DFT results

Within GGA-PBEsol, NbRu$_4$Mo$_5$ in #123 is found to have a volume of the unit cell (Z = 1) of 149.5 Å³.
Within BLYP, cubic La2O3 in Ia-3 is found to have a unit cell volume of 1537 Å³, a number of formula units Z of 16 and a volume per atom of 19.21 Å³.
Ca$_4$Zn in #114 was studied in r²SCAN, where its unit cell volume equals 358.8 Å³ and its number of formula units Z equals 2.
Within r²SCAN, YZrN2 in R-3m is found to have a cell volume V (hexagonal axes, 12 atoms) of 157.8 Å³.
Within r²SCAN, BaFeN$_2$ in #64 is found to have a conventional cell volume (32 atoms) of 505.6 Å³.
TiIn in #123 was studied in MACE-MPA-0 (machine-learned potential), where its unit cell volume (2 atoms) equals 38.15 Å³.
Within GGA-PBEsol, W$_5$Mo$_7$ in #12 is found to have a unit cell volume (Z = 2) of 371.5 Å³.
Sc$_4$Pt$_3$Cu in #6 was studied in r²SCAN, where its unit-cell volume (8 atoms) equals 147.0 Å³.
Mg$_{14}$ZrBi in #187 was studied in r²SCAN, where its unit cell volume (16 atoms) equals 366.2 Å³ and its volume per atom equals 22.89 Å³.
Within r²SCAN, Al$_2$TeO$_6$ in #162 is found to have a unit cell volume (9 atoms) of 83.03 Å³.
Within r²SCAN, Zr2Fe3Ru in P63/mmc is found to have a cell volume of 184.4 Å³, a number of atoms in the cell of 12 and a volume per atom of 15.37 Å³.
Zr$_6$CuO in #2 was studied in r²SCAN, where its cell volume V equals 153.8 Å³, its number of formula units Z equals 1 and its volume per atom equals 19.23 Å³.
Mg4SSeTe2 in Pm was studied in AM05, where its cell volume equals 234.9 Å³ and its number of formula units Z equals 1.
Within r²SCAN, NaRa$_3$Ti$_5$Ta$_3$O$_{21}$ in #36 is found to have a unit cell volume (Z = 4) of 1725 Å³.
rocksalt PbS was studied in GGA-PBE, where its unit cell volume (Z = 4) equals 216.3 Å³ and its volume per atom equals 27.04 Å³.
Within r²SCAN+U, MnNbO$_4$ in #6 is found to have a volume of the conventional unit cell of 141.2 Å³ and a number of formula units Z of 2.
Within r²SCAN, PrHSe in #194 is found to have a unit-cell volume (6 atoms) of 114.4 Å³.
Within DFT-LDA, Ca$_3$GaO in #221 is found to have a unit cell volume of 102.3 Å³ and a number of atoms in the cell of 5.
Within PET-OMAD-S+D3(BJ) (machine-learned potential), In3Al2As5 in Imm2 is found to have a conventional cell volume of 502.8 Å³ and a number of atoms in the cell of 20.
NaIrS$_2$ in #166 was studied in LC-ωPBE, where its unit cell volume (hexagonal axes) equals 244.4 Å³ and its number of formula units Z equals 3.
V$_2$Ru in #139 was studied in r²SCAN+rVV10, where its unit-cell volume (6 atoms) equals 78.54 Å³.
Sr$_2$HgO$_2$I$_2$ in #12 was studied in r²SCAN+rVV10, where its unit cell volume (14 atoms) equals 361.1 Å³ and its volume per atom equals 25.79 Å³.
LuAlO$_3$ in #194 was studied in HSE, where its volume of the unit cell (Z = 2) equals 113.3 Å³.
InGaNAs in #156 was studied in GGA-PBEsol, where its unit cell volume equals 75.41 Å³ and its number of atoms in the cell equals 4.
Ti$_2$TaMo$_5$ in #123 was studied in GGA-PBEsol, where its unit cell volume (16 atoms) equals 248.2 Å³ and its volume per atom equals 15.52 Å³.
Within r²SCAN, Ca$_2$Rh$_4$Ge$_3$Sb in #115 is found to have a volume of the unit cell (Z = 1) of 186.4 Å³.
Within GFN1-xTB (tight binding), body-centered cubic Nb is found to have a conventional cell volume of 38.22 Å³ and a number of atoms in the cell of 2.
Within GGA-PBE, HfMoN$_2$ in #187 is found to have a volume of the conventional unit cell (4 atoms) of 44.13 Å³ and a volume per atom of 11.03 Å³.
Nb2WMo6 in C2/m was studied in GGA-PBEsol, where its unit-cell volume equals 284.1 Å³, its number of atoms in the cell equals 18 and its volume per atom equals 15.78 Å³.
MgZnCdSSe$_2$ in #9 was studied in PET-OMat-S+D3(BJ) (machine-learned potential), where its cell volume V (24 atoms) equals 585.7 Å³.
C$_6$H$_3$Br$_3$ in #15 was studied in rVV10, where its volume of the conventional unit cell (Z = 4) equals 756.8 Å³.
Within GGA-PBEsol, Ag$_2$CdSnTe$_3$Se in #8 is found to have a unit-cell volume of 498.5 Å³ and a number of formula units Z of 2.